DFT results

Task: estimate the r²SCAN result for tetragonal O2 Te1 Y2 (I4/mmm) (-1.6% (110) biaxial strain) (remark: doubtful).
Answer: phonon thermal conductivity along the c-axis at 300 K 2.172 W/(m·K)